alpha-Zn2V2O7 in C2/c / HSE06 hybrid DFT / calculated energy band gap: 4.04 eV
SnK2GeBr6 in R3 / r2SCAN+rVV10 / calculated energy band gap: 1.79 eV
Al2AsPSe6Te2 in P1, in the Ga2AsPSe6Te2 lattice / HSE06 hybrid DFT / calculated energy band gap: 1.14 eV
ZrAuCuIn in F-43m / rev-vdW-DF2 / calculated energy band gap: 0.00 eV
UTl5S5 in C2/m / HSE06 hybrid DFT / calculated energy band gap: 1.99 eV
YSc3Te2 in C2/m / HSE06 hybrid DFT / calculated energy band gap: 0.00 eV
Ni4Y2SbAs3 in P-4m2 / HSE06 hybrid DFT / calculated energy band gap: 0.00 eV
Ga2Sr4Si5 in P2/m / r2SCAN meta-GGA / calculated energy band gap: 0.00 eV
B5PAsSb3 in R3m, -0.75% (10-10) biaxial strain / MS-B86bl / calculated energy band gap: 0.59 eV
BiCoMgLa2 in P4/mmm / r2SCAN+rVV10 / calculated energy band gap: 0.00 eV
C12H11Cl3CoN6 in P-1, under 0.5 GPa / PBEsol+DMFT / calculated energy band gap: 2.29 eV
CdMg2S2Se in R3m / r2SCAN meta-GGA / calculated energy band gap: 2.16 eV
AgK6F12 in R-3 / HSE06 hybrid DFT / calculated energy band gap: 2.34 eV
BiAlCdTe in R3m / r2SCAN0 / calculated energy band gap: 1.36 eV
NpNaCsCl6 in P-31c / HSE06 hybrid DFT / calculated energy band gap: 3.76 eV
Se in R-3m, at 2 GPa / rVV10 / calculated energy band gap: 0.00 eV; vs measured: Se (hexagonal (grey, metallic), P3121) at ambient pressure: band gap = 1.79 eV (300 K)
Ti3Fe2Pt in P4/mmm / DFT (PBEsol) / calculated energy band gap: 0.00 eV
NbK2I4Br2 in C2/m / r2SCAN+rVV10 / calculated energy band gap: 0.50 eV
Hf2GeC in P63/mmc / r2SCAN meta-GGA / calculated energy band gap: 0.00 eV
PtMg2Ca in Cmcm / HSE12s / calculated energy band gap: 0.00 eV
C15H17BrN2O4 in P21 / HSE06 hybrid DFT / calculated energy band gap: 5.56 eV
Au2Rb3I in I4/mmm / HSE06 hybrid DFT / calculated energy band gap: 3.21 eV
Mo5TiSi2 in P-4m2 / r2SCAN meta-GGA / calculated energy band gap: 0.00 eV
Pd2W in Immm / r2SCAN meta-GGA / calculated energy band gap: 0.00 eV
Ga3Rb2 in I4/mmm / HSE06 hybrid DFT / calculated energy band gap: 0.50 eV
CsBa2Mn2H11 in I4/mmm / HSE06 hybrid DFT / calculated energy band gap: 0.00 eV
half-Heusler IrNbGe in F-43m / HSE06 hybrid DFT / calculated energy band gap: 1.30 eV
C15H11NO4S in P-1 / HSE06 hybrid DFT / calculated energy band gap: 3.56 eV
RhTlRb2F6 in Fm-3m / r2SCAN meta-GGA / calculated energy band gap: 2.57 eV
AlSc4N3 in P63/mmc / HSE06 hybrid DFT / calculated energy band gap: 0.00 eV
CrTiN2 in I41/amd / revTPSS / calculated energy band gap: 0.00 eV
RbFe3C4O12 in C2 / HSE06 hybrid DFT / calculated energy band gap: 0.91 eV